Computed values

Formula; Space group; Method; Result
MgZn2Ga3; Cmmm, #65; r²SCAN; volume of the unit cell (Z = 2) 198.7 Å³
Ge2STe; R-3m, #166; r²SCAN; "volume of the unit cell (hexagonal axes) 275.3 Å³; number of atoms in the cell 12"
TiWO5; Amm2, #38; CHGNet 0.3.0 (machine-learned potential); volume of the unit cell (Z = 2) 187.9 Å³
rock-salt ScN; Fm-3m; PBEsol; "volume of the unit cell (Z = 4) 89.47 Å³; volume per atom 11.18 Å³"
TiNbAl2; I4/mmm; r²SCAN; volume of the unit cell (Z = 2) 130.4 Å³
TaAlRu2; P4/mmm, #123; r²SCAN; volume of the unit cell (Z = 1) 58.19 Å³
Pb4SnS3Te2; I4mm; MACE-MPA-0 (machine-learned potential); "volume of the unit cell (20 atoms) 605.4 Å³; volume per atom 30.27 Å³"
HfTaCN; P4/mmm; MS2; "volume of the unit cell 44.81 Å³; number of atoms in the cell 4"